First-principles data

We ran r2SCAN on Y₂Rh₃Ge in R3̄m and found that its K0 is 148 GPa.
We ran r2SCAN+rVV10 on a-Si₄₆S₄₀Te₁₄ (remark: a learned potential made the glass; its conductivities tend to be high) and found that its Cahill–Pohl κ_min at 300 K is 0.42 W/mK, its high-T Cahill-Watson-Pohl minimum thermal conductivity is 0.43 W/mK, its longitudinal acoustic velocity is 3.37 km/s and its transverse sound velocity is 1.96 km/s.
We ran BEEF-vdW on Mg₂ScPd₂ in C2/m and found that its density of states within about 0.2 eV of the Fermi energy is 0.583 states/eV per atom.
When KLiRu₂O₈ in C2/m is calculated with r2SCAN, the Curie temperature (Tc) is 79 K, the T_MFA is 124 K, the Weiss constant θ is 124 K and the spin-wave bandwidth is 102 meV.
When Ca2Sc2Bi2As in I4/mmm is calculated with r2SCAN+rVV10, the As-site Vzz is 7.78 ×10²¹ V/m², the η of the EFG at As is 0.00, the As NQCC (absolute value) is 58.5 MHz and the maximum arsenic nuclear quadrupole resonance (NQR) frequency is 29.3 MHz.
When Pd₈BiSb₂ in P1̄ is calculated with r2SCAN, the density of states at the Fermi level is 0.29 per eV per atom.
We ran r2SCAN+rVV10 on C₁₃H₁₄BrNO in P2₁ and found that its average QTAIM atomic volume of C is 9.5 Å3, its average QTAIM atomic volume of H is 6.6 Å3, its average QTAIM atomic volume of O is 18.7 Å3, its average QTAIM atomic volume of N is 12.0 Å3 and its average QTAIM atomic volume of Br is 34.8 Å3.
When Fe₄Al₂GeSi in P1 (double counting: fixed, bands: pbesol, kelvin: 600) is calculated with PBEsol+DMFT at 600 K with a fixed double counting, the smaller of the magnetic-ion shares of the valence and conduction band edge states in DMFT, taken as 0 when no gap exists or a wide band sets it is 0.00 %.
When Ti₄V₄C₃N in I4mm is calculated with r2SCAN, the mass per unit volume is 5.389 g/cm^3, the mean distance to the closest neighbouring atom is 2.013 Å, the unit cell dimension a is 4.337 Å, the cell length c is 14.59 Å and the mean first-shell distance at the V site is 1.970 Å.
When Sc₄Rh₂Pd(011̄2) surface in R3̄m (a half-occupied layer of Pd termination above 2 Sc) is calculated with r2SCAN, the tensile surface stress τ averaged over in-plane directions is 2.5 N/m.
We ran r2SCAN on Sr3CaMg2 in P4/mmm (remark: metallic, and in good metals electrons carry most of the heat) and found that its electronic heat conductivity λe at 300 K by the Wiedemann–Franz–Lorenz law is 31 W/mK, its Pugh ratio (K/G) is 1.67, its vl is 3.68 km/s, its transverse speed of sound is 2.12 km/s, its Debye sound velocity vD is 2.36 km/s, its Debye characteristic temperature is 203 K and its minimal lattice thermal conductivity (k_min) is 0.37 W/mK.
We ran r2SCAN+rVV10 on IO₃ in P1̄ and found that its I–O nearest-neighbor distance is 1.75 Å.
We ran r2SCAN+rVV10 on a Ca₂ZnN₂(001)/NiSi₃P₄(102) stack and found that its W_sep is 0.71 J/m2, its shortest nearest-neighbor distance across the interface is 2.98 Å and its interface dipole potential step ΔV is -3.22 eV.
When Tl₂SnAs₂O₆ in P3̄m1 is calculated with r2SCAN+rVV10, the n(Sn 5p) per atom summed over filled states is 0.9, the occupied Sn 5p band centre relative to the VBM is -4.98 eV, the n(As 4s) per atom summed over filled states is 1.2, the occupied As 4s band centre relative to the VBM is -7.48 eV, the n(As 4p) per atom summed over filled states is 1.8 and the occupied As 4p band centre relative to the VBM is -4.29 eV.
When HfTiMn in Imma is calculated with r2SCAN, the Bader partial charge averaged over Hf sites is 0.79 e, the Bader partial charge averaged over Ti sites is 0.44 e and the Bader partial charge averaged over Mn sites is -1.23 e.
We ran r2SCAN on SrLaCuS3 in Pnma and found that its mh* (∥ c) is 0.68 mₑ, its hole effective mass along [100] is 1.5 mₑ and its hole effective mass along [010] is 1.6 mₑ.
We ran r2SCAN+rVV10 with HSE06 band edges on P63/mmc Hf(0001) on P63mc GaN(11-20), fit 4 (remark: this method failed a lab check: a barrier's change between two metals on one substrate) and found that its Schottky barrier height for electrons is 0.558 eV and its Schottky barrier height for holes is 2.64 eV.
When In₂Ti₂O₇(111) surface in C2/m is calculated with r2SCAN, the valence band maximum below the vacuum level is 7.09 eV.
We ran r2SCAN on TaMo₂Sn in P4₂/mmc and found that its mean atomic volume is 17.1 Å^3/atom.
We ran r2SCAN+rVV10 on beta-Na₂S₂ and found that its total magnetic moment per atom is 0.00 μ_B/atom.
We ran r2SCAN on Sr₂AuIn₆ in P3̄m1 and found that its absorption cross section per unit volume of a small sphere in water from 400 to 700 nm is 17 μm²/μm³ and its absorption cross section per unit volume of a small sphere in water from 700 to 1350 nm is 3.6 μm²/μm³.
When TaMnPd₆ in P4/mmm is calculated with r2SCAN, the mean atomic volume is 15.1 Å^3/atom.
We ran HSE06 on RbTlSe₃ in P2₁/c and found that its calculated bandgap energy is 1.65 eV.
When the 193Ir Mössbauer resonance in ZrIr in Cmcm is calculated with r2SCAN, the Ir IS vs. Ir metal is 1.65 mm/s.
We ran r2SCAN with spin–orbit coupling on VCrNiPt in Pmmm and found that its magnetic anisotropy constant K is 6.78 MJ/m³, its magnetic anisotropy energy (MAE) is 1.1 meV per magnetic atom, its anisotropy field Ba is 52 T, its magnetic hardness parameter √(K/(μ₀M_s²)) is 8.98, its upper bound on (BH)_max is 21 kJ/m³ and its spin magnetisation is 0.33 T.
We ran r2SCAN on BaSr₂Sn₆ in P6/mmm and found that its Im ε_inter at ħω = 3 eV is 11 and its Im ε_inter at ħω = 5 eV is 6.3.
We ran HSE06 on a complex of titanium incorporated on the gallium sublattice and zinc incorporated on the gallium sublattice in beta-Ga₂O₃ in C2/m (remark: shallow levels aren't counted) and found that its highest thermodynamically stable charge state is 2 e and its lowest stable charge state is -1 e.
When LaY₇O₁₂(001) surface in C2/c (Y₄O₆ termination above O, from the bulk band edges) is calculated with r2SCAN, the surface electron affinity χ is 0.51 eV.
When AgVP2S6 in P2/c is calculated with r2SCAN+rVV10 and PBEsol+U, the ε(0) is 13.7.
We ran r2SCAN+rVV10 on a WS₂(0001)/SnSe₂(0001) stack and found that its W_sep is 0.26 J/m2, its shortest nearest-neighbor distance across the interface is 3.49 Å and its interface dipole potential step ΔV is -0.16 eV.
When CdInBr₃ in Pnma is calculated with r2SCAN+rVV10, the mass per unit volume is 5.27 g/cm^3, the energy relative to the most stable decomposition products is -1 meV atom⁻¹ and the E_coh per atom is 2.61 eV per atom.
When BaMnNiSb2 in F222 is calculated with SevenNet-l3i5 (machine-learned potential), the mean atomic volume is 24.7 Å^3/atom.